DFT results

- (041) Ag4SrSi2 surface (Cmmm, No. 65): r²SCAN surface energy γ 0.86 J m-2
- SeO2 (Pmc2_1, No. 26), under 4 GPa: HSE06+BSE ground-state direct-exciton binding energy 0.923 eV, energy of the first bright exciton 4.604 eV, refractive index at λ = 589 nm from the Bethe–Salpeter equation 2.219; vs experimental value: SeO2 (P42/mbc) at ambient pressure: refractive index 1.76 (at 589 nm)
- (11-20) GaS surface (R3m, No. 160): r²SCAN+rVV10 surface energy γ 0.97 J m-2
- Au2TeS2 (C2/m, No. 12): r²SCAN+rVV10 formation energy from the elements 0.15 eV per atom
- ordered CdSe0.25S0.75 (Pmn2_1, No. 31), self-trapped hole polaron: r²SCAN+rVV10 (remark: no self-trapped carrier was found) EST 0.00 eV
- La2GeTaN5 (Cmc2_1, No. 36): r²SCAN shortest Ge–N bond length 1.83 Å, shortest Ta–N bond length 1.88 Å, shortest La–N bond length 2.47 Å
- cubic ZrRu (110) on a γ′-Cu3Al (100) substrate: r²SCAN+rVV10 W_sep 3.67 J m-2, smallest cross-interface atomic separation 2.54 Å, contact potential Vc -0.706 eV
- Tl on a ZnTe (001) substrate: r²SCAN with HSE06 band edges (remark: this method failed a lab check: a barrier's change between two contacts on one III–V crystal; this method failed a lab check: a barrier's change between two nitrides or other such compounds on Si or Ge) electron Schottky barrier 1.39 eV, hole Schottky barrier 0.57 eV
- K3DySc2Te6 (C2/m): r²SCAN+rVV10 shifted to the HSE06 gap refractive index in the long-wavelength limit 2.57, ion-clamped dielectric constant 6.60, index of refraction n for 589 nm light 2.96, double refraction at long wavelengths 0.225, Δn(589 nm) 0.470, lowest photon energy with direct absorption coefficient α_dir ≥ 1 μm⁻¹ 2.41 eV
- (12-32) SnTe surface (R3m, No. 160): r²SCAN+rVV10 surface energy γ 0.40 J m-2
- Mo3U3Cs4O20 (P1, No. 1): r²SCAN elastic modulus c44 21.7 GPa, elastic modulus c55 11.0 GPa, elastic modulus c66 8.4 GPa, elastic modulus c14 -0.3 GPa, elastic modulus c15 5.4 GPa, elastic modulus c16 0.3 GPa
- ordered ZnTe0.5S0.5 (Cm, No. 8), T = 600 K: r²SCAN cutoff frequency for 50% of the phonon heat transport in 100 nm grains 48 cm⁻¹, cutoff frequency for 90% of the phonon heat transport in 100 nm grains 97 cm⁻¹
- BaAl2P2 (P21/c): HSE calculated Eg^dir 1.64 eV, calculated band gap in the presence of spin-orbit coupling 1.55 eV
- Au3Ag7In2 (P3m1), Zn substituting for Ag (site 1 of 7), 1 in 28: r²SCAN (remark: doubtful) substitution energy -0.02 eV
- CrAgKO4 (I-4, No. 82): GGA-PBEsol formation energy from the elements -1.55 eV per atom
- Ag2Fr3F9 (P-3m1, No. 164): r²SCAN electron density-of-states effective mass 9.8 m_0, electron effective density of states (Nc) at 300 K 7.7e+20 per cm³, splitting between the lowest CB and the next like-spin CB 0.19 eV, hole effective mass 12 m_0, DOS effective mass m*_DOS (holes) 14 m_0, effective valence band density of states (300 K) 1.3e+21 per cm³